Calculated properties

Q: What does r2SCAN give for CsZnPO4 (space group Pna21) (remark: signs depend on the cell's orientation)?
A: The second-harmonic coefficient (d33) is -1.07 pm/V, the second-harmonic coefficient (d32) is 1.07 pm/V and the second-harmonic coefficient (d31) is 0.10 pm/V.